Calculated properties

compound; space group; case; theory; remark; result
CaIn2; P63/mmc, no. 194; n-type carriers; r2SCAN+SOC; The undoped crystal's own electrons and holes change the coefficient by 10 μV/K or more up to 10²¹ per cm³ at 300 K, up to 10²¹ at 600 K and up to 10²¹ at 900 K, and the second set's often at heavier doping and lower temperature too. Those values hang on the overlap, and on giving electrons and holes the same relaxation time. r2SCAN can close a real gap. HSE06 gives these bands no gap; "peak relaxation-time-normalized power factor at 300 K 6.5 ×10¹⁰ W/(m K² s); peak relaxation-time-normalized power factor at 600 K 21 ×10¹⁰ W/(m K² s); peak relaxation-time-normalized power factor at 900 K 40 ×10¹⁰ W/(m K² s)"
La2Rh4ZnGe3; P-4m2, no. 115; -; DFT (r2SCAN); -; "bare conduction-electron plasma energy E_p 3.67 eV; lowest of the three principal unscreened plasma energies 2.51 eV; first (lowest) plasmon energy 14.23 eV; solar energy absorption of an opaque layer 43 %; luminous transmittance of a 10 nm thick film 28 %; spectral width of the hyperbolic regime 0.00 eV"
Y2NpO6; Immm, no. 71; -; r2SCAN+rVV10; -; heat of formation -3.61 eV per atom
Ir2CoGe4; C2/m, no. 12; (110)-oriented surface, 9.8 Å film; HISS+SOC; -; electron work function 4.78 eV
SnPb2O4; P1, no. 1; +3% biaxial strain in the (001) plane; r2SCAN+rVV10; -; "unit cell dimension a 5.214 Å; b-axis length 6.019 Å; c lattice constant 8.160 Å; mass density 7.799 g/cm3; avg. NN distance r_NN 2.113 Å; minimum first-shell coordination distance d_min of Pb 2.142 Å"
La2Ag2Ga3; C2/m, no. 12; -; DFT (r2SCAN); -; "400–700 nm absorption cross section per volume of a sphere in water in the small-particle limit 16 μm²/μm³; 700–1350 nm absorption cross section per volume of a sphere in water in the small-particle limit 5.1 μm²/μm³"
CsAlSe2; C2/c, no. 15; -; evGW@r2SCAN; -; calculated minimum direct band gap 5.156 eV
Ruddlesden–Popper SrDy2Al2O7; -; -; DFT (r2SCAN); -; "Frohlich constant for electrons 2.46; polaron binding energy for electrons 165 meV; m*_pol (electron) 0.94 m0; valence-band Fröhlich constant 4.08; hole-polaron binding energy E_b 276 meV; mean longitudinal optical phonon energy 64 meV"
LiLaNpO5; C2/c; -; r2SCAN+U; -; net spin moment 0.00 Bohr magnetons per atom
Ca2HgNSb; P4/mmm, no. 123; -; hybrid DFT (HSE06); -; "density of states within about 0.2 eV of the Fermi energy 0.174 states/eV per atom; shear modulus (VRH average) 36.77 GPa; Young's modulus (Voigt–Reuss–Hill average) 92.87 GPa; elastic stiffness coefficient c11 114.3 GPa; elastic stiffness coefficient c12 24.11 GPa; elastic stiffness coefficient c13 51.69 GPa"
SrPb2I6; C2/m, no. 12; -; r2SCAN+rVV10; -; "b-axis electron effective mass 0.27 m0; electron effective mass at 28° from c* 0.97 m0; electron effective mass m_e* at 5° to [10−1] 4.1 m0"
ordered Zr4Al0.5In0.5; P4/m, no. 83; -; DFT (r2SCAN); -; wavenumber of the lowest-lying optical phonon at the Brillouin zone centre (negative if imaginary) 80.92 cm-1
MgScCuZn; P4/nmm, no. 129; -; SCAN+rVV10; doubtful: it includes the strain energy of another functional's geometry; total energy with respect to the F-43m-ordered phase 51.49 meV atom⁻¹
CdSTe (Te content 31.25%)–CdSSe (Se content 75%) heterointerface on a (001) GaSb substrate; -; -; HSE06+SOC; -; "ΔE_c (CdS0.25Se0.75 relative to CdS0.6875Te0.3125) -0.147 eV; ΔE_v (CdS0.6875Te0.3125 relative to CdS0.25Se0.75) 0.331 eV; calculated bandgap of CdS0.6875Te0.3125 1.298 eV; calculated bandgap of CdS0.25Se0.75 1.483 eV"
Tl3ThF7; Cm, no. 8; -; r2SCAN+SOC; -; "valence-band spin splitting 0.00 meV; valence-band spin-splitting constant 0.05 eV Å; spin splitting of the conduction band 29 meV"
TiPt3Al; C2/c, no. 15; -; DFT (r2SCAN); -; "elastic constant C11 350 GPa; elastic constant C12 173 GPa; elastic constant C13 146 GPa; elastic constant C22 315 GPa; elastic constant C23 157 GPa; elastic constant C33 359 GPa"